DFT results

Calculations on a Ga vacancy defect (VGa) in CuAu-ordered Ga0.5Al0.5As (P-4m2) (growth conditions most conducive to defect formation) with r2SCAN with HSE06 band edges (remark: further charges may be stable) yield a formation energy with Fermi level at valence band top (charge +1) of 2.67 eV, a formation energy with Fermi level at valence band top (charge -1) of 3.83 eV, a formation energy with Fermi level at valence band top (charge -2) of 4.42 eV and a formation energy with Fermi level at valence band top (charge -3) of 5.58 eV.
With r2SCAN+U+rVV10, we obtain for RbInCrCl6 (C2) an energy above hull of 21 meV/atom and a density of 2.91 g/cm³.
With r2SCAN+rVV10, we obtain for ReO3F (P2/c) a shear modulus of 12.9 GPa, a Young's modulus of 32.2 GPa, a Poisson ratio of 0.25, a density of 6.22 g/cm³, a hydrostatic bulk modulus of 19.3 GPa and a universal anisotropy index of 4.0.
With r2SCAN, we obtain for Hf3Ir2AuAl3 (P-62m) a colour CIELAB (L*) of 77, a colour CIELAB (a*) of 5, a colour CIELAB (b*) of 0.00 and a colour CIELAB (C*) of 5.
With rVV10, we obtain for ZrSn2S2Se4 (P3m1) (+2.4% [0001] uniaxial strain) a lowest optical phonon at the zone centre (negative if imaginary) of 16.93 cm⁻¹.
Calculations on Rb3CuF6 (I4/m) with r2SCAN yield a volume of 17.9 Å³/atom.
With r2SCAN, we obtain for In2Al3As2Sb3 (R3m) a hole mass (harmonic mean over directions) of 0.151 m_e.
With r2SCAN+rVV10, we obtain for BaHI (P4/nmm) a mean phonon frequency (Ba) of 84 cm-1, a mean phonon frequency (H) of 749 cm-1 and a mean phonon frequency (I) of 72 cm-1.
With r2SCAN+rVV10, we obtain for RbBiBr4 (C2/c) a quadrupole coupling size (Bi) of 38.7 MHz and a highest NQR line (Bi) of 6.45 MHz.
Calculations on Y6RhSb2 (P-62m) with r2SCAN+rVV10 yield a mean Bader charge (Y) of 1.29 e, a mean Bader charge (Rh) of -3.30 e and a mean Bader charge (Sb) of -2.21 e.
With r2SCAN, we obtain for ordered Zr0.5Ti0.5Au2 (P4/mmm) a states at Fermi level with spin-orbit coupling of 0.38 per eV per atom.
Calculations on Ni7GeSb2 (I4/mmm) with r2SCAN yield a quadrupole coupling size (Sb) of 140 MHz and a highest NQR line (Sb) of 42.0 MHz.
Calculations on negative charge carriers (e⁻) in double perovskite Ba2LuTaO6 with r2SCAN + spin-orbit coupling yield a highest power factor over relaxation time (with a coefficient of at least 100 microvolt per K, 300 K) of 15 ×10¹⁰ W/(m K² s).
Calculations on CaHf2Ni9 (R-3m) with r2SCAN yield an energy of formation of -0.31 eV/atom.
Calculations on AcHI (R-3m) with r2SCAN+rVV10 yield an absorption of a small sphere in water (400 to 700 nm) of 22 μm²/μm³ and an absorption of a small sphere in water (700 to 1350 nm) of 4.4 μm²/μm³.
Calculations on the (001) face of LiSr3IrO6 (C2/c) (top layer Sr, then O, from the bulk band edges) with HSE06 yield a surface ionization energy of 2.97 eV.
With HSE06 + spin-orbit coupling, we obtain for electrons in K2NaInAs2 (Ibam) a Seebeck coefficient at 600 K (doping 1e+18 per cm³) of -343 μV/K, a Seebeck coefficient at 600 K (doping 1e+19 per cm³) of -162 μV/K and a Seebeck coefficient at 600 K (doping 1e+20 per cm³) of -64 μV/K.
With r2SCAN+rVV10, we obtain for amorphous Sn–In–Zr–Ga–O (10.5 at.% Sn, 10.1 at.% In, 9 at.% Zr, 6.5 at.% Ga and 63.9 at.% O) (remark: a learned potential made the glass; this method failed its lab check; its conductivities tend to be low) a Allen-Feldman thermal conductivity (600 K) of 1.01 W/(m K).
Calculations on substitutional Se on the As site (SeAs) in As2SO6 (P21212) (growth conditions most conducive to defect formation) with r2SCAN+rVV10 with HSE06 band edges yield a formation energy with Fermi level in mid gap of 0.88 eV.
Calculations on cubic perovskite SrNiO3 with r2SCAN+U yield a bulk modulus of 139 GPa.
With r2SCAN, we obtain for the (11-21) face of HfTi2 (P6/mmm) a surface energy of 2.17 J/m2.
With vdW-DF2, we obtain for Sr2Sn2AsP (Pm) a density of states within about 0.4 eV of the Fermi level of 0.467 states/eV per atom.
Calculations on TiNbSe2Te2 (C2/m) with rev-vdW-DF2 yield an energy of formation of -0.72 eV/atom.
With HSE06, we obtain for GdSi (Pnma) an energy of formation of -0.84 eV/atom.
With r2SCAN, we obtain for Sr3Ir2In3 (Cmcm) a resistivity times mean free path along worst axis of 83.5 ×10⁻¹⁶ Ω m².
With r2SCAN, we obtain for CaMg3Al2 (C2/m) a mean Bader charge (Ca) of 1.31 e, a mean Bader charge (Mg) of 1.16 e and a mean Bader charge (Al) of -2.40 e.
With r2SCAN with HSE06 band edges, we obtain for I on Se's site in CoPSe (Pbca) (in the growth that favours it most) (remark: further charges may be stable) a formation energy with Fermi level at valence band top (charge +1) of 1.84 eV and a formation energy with Fermi level at valence band top (charge 0) of 3.27 eV.
Calculations on the (110) face of Tm2NiSn6 (Cmmm) (top layer Sn, then Tm) with r2SCAN yield a work function of 4.13 eV.
Calculations on Hf2ZrTiN4 (Pmm2) with HSE06 yield a density of states within about 0.2 eV of the Fermi level of 0.271 states/eV per atom.
Calculations on In2VF6 (P21/c) with r2SCAN+U yield a gap slope with pressure of -63.6 meV/GPa, a computed gap slope with log volume of 1.12 eV, a computed least direct gap slope with log volume of 0.96 eV, a log moment slope with log volume of 0.07 and a hydrostatic bulk modulus of 17.7 GPa.
With HSE06, we obtain for Nb2RuN (P-6m2) a lowest optical phonon at the zone centre (negative if imaginary) of -162.8 cm⁻¹.
Calculations on HgIBr (Cmc21) with r2SCAN+rVV10 yield a mean electron mass of 0.41 m_e.